Calculated properties

crystal, space group, theory, result
ordered BaSe₀.₂₅Te₀.₇₅, "Pmmm, No. 47", LDA, unit cell volume (8 atoms) 312.5 Å³
CsScMnCl₆, "P312, No. 149", r2SCAN, unit cell volume 291.5 Å³; number of atoms in the cell 9
TiZnAl, "Immm, No. 71", PBEsol, unit cell volume (Z = 4) 181.2 Å³
Sc₅PdSn₄, "P4/mmm, No. 123", PBEsol, unit cell volume 210.7 Å³; number of formula units Z 1
antifluorite Mg₂Ge, -, r2SCAN, unit cell volume (12 atoms) 258.1 Å³
Li₅AgCu, "Imm2, No. 44", PBEsol, unit cell volume (14 atoms) 214.5 Å³
Y₆As₃TeSe₂, "C2/m, No. 12", r²SCAN+rVV10, unit cell volume (Z = 2) 599.8 Å³; volume per atom 24.99 Å³
delta-Y₂S₃, "P2₁/m, No. 11", MS2, unit cell volume 714.3 Å³; number of formula units Z 6
Nd₃CuSnS₇, "P6₃, No. 173", r2SCAN, unit cell volume 548.2 Å³; number of atoms in the cell 24
Cd₄SeTe₃, "P4/mmm, No. 123", PBEsol, unit cell volume 205.7 Å³; number of formula units Z 1
FePtCu₂, "I4̄m2, No. 119", PBEsol, unit cell volume 99.46 Å³; number of formula units Z 2
CsLiZnF₄, "P4/mmm, No. 123", PBE, unit cell volume (7 atoms) 120.7 Å³; volume per atom 17.25 Å³
Sr₂Ir₃Ga₉, "C2/c, No. 15", r2SCAN, unit cell volume (56 atoms) 982.8 Å³
La4IrO7, C2/m, r2SCAN, unit cell volume 372.7 Å³; number of atoms in the cell 24
HfCu₂, "P6/mmm, No. 191", r²SCAN+SOC, unit cell volume (Z = 1) 44.36 Å³
CdCl2-type NiCl₂, "R3̄m, No. 166", MS2, unit cell volume (hexagonal axes) 192.9 Å³; number of formula units Z 3
ScBS₃, "C2/m, No. 12", r²SCAN+D3(BJ)-ATM+SOC, unit cell volume (Z = 4) 326.9 Å³
calcite-type ScBO3, R-3c, r2SCAN, unit cell volume (hexagonal axes) 300.6 Å³; number of formula units Z 6
V3P, Pm-3n, r2SCAN, unit cell volume 97.31 Å³; number of atoms in the cell 8; volume per atom 12.16 Å³
ordered GaAs₀.₆Sb₀.₄, "Imm2, No. 44", PET-MAD-S 1.6 (machine-learned potential), unit cell volume 502.6 Å³; number of atoms in the cell 20; volume per atom 25.13 Å³
Pt₃ZnO₆, "Cmmm, No. 65", r2SCAN, unit cell volume (Z = 2) 224.3 Å³
LiV₃O₈, "P2₁/m, No. 11", RPBE, unit cell volume (24 atoms) 302.2 Å³
ilmenite-type ZnSnO₃, "R3̄, No. 148", MACE-MPA-0 (machine-learned potential), unit cell volume (hexagonal axes) 356.7 Å³; number of atoms in the cell 30
Ag6AsPS6, R3, rSCAN, "unit cell volume (hexagonal axes, 42 atoms) 898.4 Å³"